Simulation summary

[PBEsol] B20 CoSi (space group P2_13): total spin moment = 0.00 μB/formula unit
[r2SCAN] Ga5GeBiAs3 (space group Cm): total magnetic moment = 0.00 μB per formula unit
[r2SCAN] Ca2CuH3 (space group Immm): magnetic moment per formula unit = 0.00 μB
[r2SCAN+U] Co3SnP4O16 (space group Pm): magnetic moment = 0.00 μB/formula unit
[r2SCAN] Al2FeLa6 (space group P-62m): magnetic moment = 0.00 μB/formula unit
[r2SCAN] BaB6C15N3 (space group R32): net moment = 0.00 μB/formula unit
[r2SCAN+rVV10] InSbS3 (space group R-3m): total spin moment = 0.00 μB per formula unit
[PBEsol] OsRe2C (space group P-6m2): magnetic moment per formula unit = 0.00 μB
[r2SCAN+rVV10] Ti2PdBaO6 (space group Cmmm): net moment = 0.00 μB per formula unit
[r2SCAN] AgEuSF (space group P4/nmm) (remark: another spin order may be lower): net moment = 6.97 μB/formula unit
[r2SCAN+rVV10] Al5AuS8 (space group F-43m): magnetic moment = 0.00 μB/formula unit
[PBEsol] Co2Au9Mn (space group P4/mmm) (remark: another spin order may be lower): net moment per formula unit = 7.71 μB
[r2SCAN+rVV10] InPF6 (space group R-3): total spin moment = 0.00 μB per formula unit
[r2SCAN+rVV10] SnLaNaI3Br3 (space group P3): total spin moment = 0.00 μB/formula unit
[r2SCAN] SnInRh2La2Ge2 (space group Immm): total spin moment per formula unit = 0.00 μB
[r2SCAN] Ni4V3P4 (space group Pm) (remark: the magnetic order is undecided): net moment per formula unit = 3.05 μB